DFT results

Compound  Symmetry  System  Theory  Result
DyNiBi  F-43m  Ni vacancy, in the growth that favours it most  r²SCAN with HSE06 band edges  formation energy at the VBM for charge state 0 0.29 eV
trigonal CdZn4S5  P3m1, no. 156  Al_Zn, 1b position, (x, y, z) = (1/3, 2/3, 0.7), growth chemical potentials giving the defect its lowest E_form  r²SCAN with HSE06 band edges  formation energy at the VBM for charge state +1 -1.47 eV; formation energy at the VBM for charge state 0 1.05 eV